crystal	symmetry	theory	result
C8H14N2O9Sr	#15	r2SCAN+rVV10	shear modulus 8.4 GPa; Young's modulus (Y) 23.0 GPa; Poisson coefficient 0.36; crystallographic density D_x 2.01 g/cc; bulk modulus 25.3 GPa; elastic anisotropy index Aᵁ 3.9
ZrWO2N2	#4	DFT (r2SCAN)	shear modulus 96 GPa; Young's modulus (Y) 250 GPa
Sc8Ge3PS4	R-3m	DFT (r2SCAN)	shear modulus 59.8 GPa; Young's modulus (Y) 147 GPa; Poisson coefficient 0.23; crystallographic density D_x 3.98 g/cc; bulk modulus 89.3 GPa; elastic anisotropy index Aᵁ 0.32
SrLaAuSe2S	#63	r2SCAN+rVV10	shear modulus 26.2 GPa; Young's modulus (Y) 67.9 GPa; Poisson coefficient 0.29; crystallographic density D_x 6.62 g/cc; bulk modulus 54.7 GPa; elastic anisotropy index Aᵁ 0.50
Nd2Mo3O12	Pbcn	DFT (r2SCAN)	shear modulus 12 GPa; Young's modulus (Y) 32 GPa
Cd4ZnS5	#160	DFT (r2SCAN)	shear modulus 19 GPa; Young's modulus (Y) 51 GPa
Hf2GaC	P63/mmc	DFT (r2SCAN)	shear modulus 110 GPa; Young's modulus (Y) 266 GPa
NiAuZn	#11	DFT (r2SCAN)	shear modulus 30.0 GPa; Young's modulus (Y) 84.4 GPa; Poisson coefficient 0.41; crystallographic density D_x 12.8 g/cc; bulk modulus 149 GPa; elastic anisotropy index Aᵁ 5.6
Ca4P2Te	#122	r2SCAN+rVV10	shear modulus 29.6 GPa; Young's modulus (Y) 73.7 GPa; Poisson coefficient 0.25; crystallographic density D_x 3.26 g/cc; bulk modulus 48.3 GPa; elastic anisotropy index Aᵁ 0.32
Th3IrIn5	#189	DFT (r2SCAN)	shear modulus 49 GPa; Young's modulus (Y) 125 GPa
Ag2TeSe2S	#9	r2SCAN+rVV10	shear modulus 10.7 GPa; Young's modulus (Y) 27.3 GPa; Poisson coefficient 0.27; crystallographic density D_x 6.24 g/cc; bulk modulus 10.4 GPa; elastic anisotropy index Aᵁ 5.3
Sr6In2O	#225	DFT (r2SCAN)	shear modulus 10.0 GPa; Young's modulus (Y) 26.9 GPa; Poisson coefficient 0.34; crystallographic density D_x 4.24 g/cc; bulk modulus 28.0 GPa; elastic anisotropy index Aᵁ 14
Sr12As5N2	#12	r2SCAN+rVV10	shear modulus 16.8 GPa; Young's modulus (Y) 43.6 GPa; Poisson coefficient 0.30; crystallographic density D_x 3.89 g/cc; bulk modulus 36.6 GPa; elastic anisotropy index Aᵁ 0.73
V2Ru3Si	Cmmm	DFT (r2SCAN)	shear modulus 126 GPa; Young's modulus (Y) 326 GPa; Poisson coefficient 0.29; crystallographic density D_x 9.20 g/cc; bulk modulus 262 GPa; elastic anisotropy index Aᵁ 0.11
GeTa3(PO4)6	#146	DFT (r2SCAN)	shear modulus 47.3 GPa; Young's modulus (Y) 115 GPa; Poisson coefficient 0.21; crystallographic density D_x 4.23 g/cc; bulk modulus 65.1 GPa; elastic anisotropy index Aᵁ 1.7
Sc5Sb4Te	#87	r2SCAN+rVV10	shear modulus 44.1 GPa; Young's modulus (Y) 110 GPa; Poisson coefficient 0.25; crystallographic density D_x 5.55 g/cc; bulk modulus 72.4 GPa; elastic anisotropy index Aᵁ 0.91